DFT results

compound	symmetry	case	functional	result
zinc aluminate spinel	Fd-3m, no. 227	structure from r2SCAN relaxation	LAK	theoretical bandgap energy 5.0 eV
orthorhombic CaTiO<sub>3</sub> (100) deposited on orthorhombic GdAlO<sub>3</sub> (001)	-	-	r2SCAN+rVV10	W<sub>sep</sub> 3.22 J/m2; smallest cross-interface atomic separation 1.89 Å; dipole-induced potential shift at the interface -0.299 eV